Computed values

KReF8 (space group P4/nmm) was studied in DFT-r2SCAN, where its convex hull distance ΔE<sub>hull</sub> equals 0.0 meV/atom, its cohesive energy of the solid equals 4.01 eV/atom, its mass per unit volume equals 4.72 g/cm3 and its ΔE<sub>f</sub> with SOC equals -2.463 eV/atom.
Within DFT-r2SCAN, AsClHg<sub>2</sub>P<sub>2</sub> (space group #15) is found to have a convex hull distance ΔE<sub>hull</sub> of 26 meV/atom, a cohesive energy of the solid of 2.24 eV/atom, a mass per unit volume of 6.77 g/cm3 and a ΔE<sub>f</sub> with SOC of -0.269 eV/atom.
Within r²SCAN+U, BaFe<sub>2</sub>Nb<sub>2</sub>O<sub>9</sub> (space group #42) is found to have a convex hull distance ΔE<sub>hull</sub> of 107 meV/atom and a mass per unit volume of 4.80 g/cm3.
Within r²SCAN+U+rVV10, Cl<sub>8</sub>Fe<sub>2</sub>KTl (space group #12) is found to have a convex hull distance ΔE<sub>hull</sub> of 30 meV/atom, a mass per unit volume of 2.94 g/cm3 and a ΔE<sub>f</sub> with SOC of -1.256 eV/atom.